[r2SCAN meta-GGA] platinum zinc germanide (Pt7ZnGe2) in #139: electrons per atom (filled shells, Pt 5d) = 9.1, band centre from the Fermi level (filled shells, Pt 5d) = -3.40 eV, electrons per atom (filled shells, Zn 3d) = 10, band centre from the Fermi level (filled shells, Zn 3d) = -7.05 eV, electrons per atom (filled shells, Ge 4s) = 1.4, band centre from the Fermi level (filled shells, Ge 4s) = -10.23 eV
[r²SCAN+rVV10] gold bismuth arsenide (AuBi2As) in #160: electrons per atom (filled shells, As 4s) = 1.8, band centre from the Fermi level (filled shells, As 4s) = -10.55 eV, electrons per atom (filled shells, As 4p) = 3.5, band centre from the Fermi level (filled shells, As 4p) = -2.96 eV